First-principles data

r²SCAN+rVV10 gives C11H14N2O5 (P-1) a 2p-projected electron count per C site in the occupied bands of 2.7, a normalized first moment of the occupied C 2p projected density of states about the VBM of -4.85 eV, a 1s-projected electron count per H site in the occupied bands of 0.7, a normalized first moment of the occupied H 1s projected density of states about the VBM of -4.99 eV, a 2p-projected electron count per O site in the occupied bands of 4.4 and a normalized first moment of the occupied O 2p projected density of states about the VBM of -3.75 eV.

MACE-MPA-0 (machine-learned potential) predicts that hexagonal Co₅PtCu₆ (P6̄2m, no. 189) has an E_form of 0.1 eV atom⁻¹.

r²SCAN gives Si26BC24N (Pm) an atomic volume of 10 A^3/atom.

r²SCAN gives inverse spinel Zn2SnO4 (Imma) a m*_h,a of 0.79 m0 and a hole effective mass along the b axis of 15 m0.

r²SCAN gives orthorhombic TlNiUS₃ (Cmcm, no. 63) a distance between the nearest nickel and sulfur atoms of 2.26 Å, a distance between the nearest uranium and sulfur atoms of 2.67 Å and a distance between the nearest thallium and sulfur atoms of 3.27 Å.

GFN1-xTB (tight binding) predicts that Pb5SnTe6 (P-3m1) (remark: without LO-TO splitting) has a highest Γ-point phonon frequency of 191 cm⁻¹.

r²SCAN+U and HSE06 predicts that Na2MnP5O15 (P21/m) has an electronic part of the relative permittivity (ε_el) of 2.47, an ionic dielectric constant ε_ion of 3.20, a refractive index n of 1.57, a linear birefringence of 0.032, a reflectance R (hν < E_g) of 0.049 and an α_el of 23.5 Å³ per formula unit.

MACE-MPA-0 (machine-learned potential) gives the (101) tetragonal Pd₄Bi₃ surface (I4/mmm, no. 139) (10.4 Å thick film) a surface formation energy of 0.8 J/m².

optB86b-vdW gives rhombohedral Cd₂Mg₂ZnSe₅ (R3m, no. 160) an electron effective mass of 0.12 m0.

r²SCAN+rVV10 gives orthorhombic K₂MnBr₅ (Cmcm, no. 63) a bulk elastic modulus of 14 GPa.

r²SCAN+D4 predicts that orthorhombic Al₄GaN₅ (Immm, no. 71) ((001) in-plane biaxial strain of -2.4%) has a computed energy band gap of 4.0 eV.

r²SCAN predicts that orthorhombic Y₄CoSn₈ (Pmm2, no. 25) has a hull distance of 27 meV per atom, a cohesive energy of 4.20 eV atom⁻¹, a crystallographic density D_x of 6.98 g/cm^3 and a SOC-corrected formation energy of -0.564 eV atom⁻¹.